First-principles data

compound, space group, system, functional, remark, bulk modulus [GPa]
Rh2Se6Sr, "P-31m, trigonal", -, DFT (PBEsol), -, 77
GaPt6Zr, "P4/mmm, tetragonal", -, DFT (r2SCAN), -, 237
MgSb2Sr, "Pnma, orthorhombic", -, r²SCAN+rVV10, -, 38
Ba2Fe2N3Na, "C2/c, monoclinic", -, MACE-MPA-0 (machine-learned potential), -, 51
As4Ge4NbTaTi2, "I4mm, tetragonal", -, DFT (PBEsol), -, 141
AlCaGe, "P63/mmc, hexagonal", -, DFT (r2SCAN), -, 54
Nb12Sn3V, "Pmmm, orthorhombic", -, DFT (r2SCAN), -, 171
GaPt2Ti3, "P4/mmm, tetragonal", -, DFT (r2SCAN), -, 170
Ca2P2S6, "R-3, rhombohedral", -, r²SCAN+rVV10, -, 25
CdBeTe2, Pmn21, -, r²SCAN+rVV10, -, 49
L21 InPd2Y, -, -, DFT (PBEsol), -, 119
La6GeS5, C2/m, -, r²SCAN+rVV10, -, 81
Ti3SiO, Cmcm, -, DFT (r2SCAN), -, 182
IrNiRh4Zr2, "Cmmm, orthorhombic", -, MACE-MPA-0 (machine-learned potential), -, 208
VFeP, Pnma, -, DFT (r2SCAN), -, 226
FeGe2Ni, "P6/mmm, hexagonal", 1 + 1 superlattice, PET-OMat-S (machine-learned potential), -, 130
Mn4Ir3PtSn4, P-43m, -, PET-OMat-S (machine-learned potential), not the ground state, 108
C4PtW5, "P-6m2, hexagonal", -, DFT (r2SCAN), -, 371
V3PtC2, P63/mmc, -, DFT (r2SCAN), -, 266
MgZnAlNbO6, R3, -, DFT (PBEsol), -, 201
Cu2Ni, "P-3m1, trigonal", -, DFT (r2SCAN), -, 184
GePd3, "I4/mcm, tetragonal", -, r²SCAN+rVV10, -, 175
AlAs3O9, "Cc, monoclinic", -, DFT (r2SCAN), -, 61
MgNi6Si6, "P6/mmm, hexagonal", -, DFT (r2SCAN), -, 181